{"formula": "AlBPSb", "sg": "No. 156", "xc": "PBEsol", "unit cell volume (4 atoms) [Å³]": 77.35}